Calculated properties

formula & symmetry & case & functional & electronic DOS in a window of about ±0.2 eV centered on the Fermi energy [states/eV per atom] & strain energy E_s [meV atom⁻¹] & uniaxial stress σ (positive in tension) [GPa] \\
\hline
NbAl6 & C2/m & -0.8% uniaxial strain along [001] & DFT-r2SCAN & 0.461 & 0.645 & -1.428 \\